r2SCAN meta-GGA run on SrLi (Pm-3m, no. 221) finished: cell volume (Z = 1) = 77.98 Å³, volume per atom = 38.99 Å³